[r²SCAN] ZrCoPd2 in Cm (remark: the magnetic order is undecided): magnetic moment per atom = 0.00 μB per atom
[PBEsol+DMFT] Te2VZr6 in P-62m, point defect Br_Te, 25% Br-doped: largest lasting magnetic moment of any d shell in the paramagnetic regime = 0.323 μ_B, instantaneous d-shell moment (maximum over sites) = 1.929 μ_B